zinc telluride (space group F-43m) | r2SCAN+D3(BJ)-ATM | ε(0) 10.3 [observed: static permittivity 10.4 (cubic, 300 K)]
Sr2ZnSbP (space group Cmc2_1) | r2SCAN | ε(0) 16.0